Computed values

- BaCa<sub>2</sub>Br<sub>6</sub> (space group P-31m, #162): PET-OMat-S (machine-learned potential) (remark: without LO-TO splitting) maximum zone-center phonon frequency (no LO-TO splitting) 198 1/cm
- MgInAlTe<sub>4</sub> (space group I-4, #82), tin-on-indium substitution: r2SCAN+rVV10 with HSE06 band edges zero-phonon line for hole capture in charge state 0 1.23 eV, relaxation energy for hole capture in charge state 0 0.27 eV, mean energy of the phonons coupled to hole capture by a centre of charge 0 20 meV, HR factor S, lower limit (h⁺ capture, charge state 0) 14.0, classical barrier for nonradiative hole capture in charge state 0 0.83 eV, emission peak energy for radiative hole capture in charge state 0 0.96 eV
- RbAu5 (space group P6/mmm), (10-10) surface, ending in half a plane of RbAu over Au: r²SCAN work function φ 3.0 eV
- Ba<sub>2</sub>SnPbO<sub>6</sub> (space group Fm-3m, #225): GGA-PBEsol heat of formation -2.0 eV atom⁻¹